Simulation summary

At the r2SCAN+rVV10 level, orthorhombic technetium(IV) chloride (Pbca) shows a conventional cell volume of 971.6 Å³, a number of atoms in the cell of 40 and a volume per atom of 24.29 Å³.
According to r²SCAN, hexagonal BaMgAs$_2$ (P$\bar{6}$m2) has a conventional cell volume of 112.7 Å³ and a number of atoms in the cell of 4.
At the r2SCAN+SOC level, orthorhombic Co$_2$RhNi$_3$Mg$_6$ (Immm) shows a conventional cell volume of 329.4 Å³ and a number of atoms in the cell of 24.
According to GGA-PBEsol, hexagonal LaIrSn (P$\bar{6}$2m) has a conventional cell volume (Z = 3) of 201.2 Å³ and a volume per atom of 22.36 Å³.
At the PET-OMAD-S (machine-learned potential) level, cubic LaY$_3$P$_4$ (Pm$\bar{3}$m) shows a conventional cell volume (8 atoms) of 187.3 Å³.
At the rigid-ion Morse (force field) level, high-temperature clinoenstatite (magnesium metasilicate) (C2/c) shows a conventional cell volume of 441.5 Å³ and a number of atoms in the cell of 40.
According to GGA-PBE, monoclinic GaAl$_5$PSb$_4$As (Pm) has a conventional cell volume (12 atoms) of 327.3 Å³.
According to GGA-PBEsol, Ir3Au (I4/mmm) has a conventional cell volume (Z = 2) of 117.7 Å³.
According to AM05, tetragonal In$_4$As$_2$PSb (I$\bar{4}$) has a conventional cell volume of 466.7 Å³, a number of formula units Z of 2 and a volume per atom of 29.17 Å³.
At the vdW-DF3-opt2 level, PdPb2 (I4/mcm) shows a conventional cell volume (Z = 4) of 283.7 Å³.
According to GGA-PBE, B2Al5P2As5 (R3m) has a conventional cell volume (hexagonal axes) of 843.5 Å³ and a number of formula units Z of 3.
At the r²SCAN level, monoclinic AcCrO$_4$Br (C2/m) shows a conventional cell volume (28 atoms) of 558.9 Å³.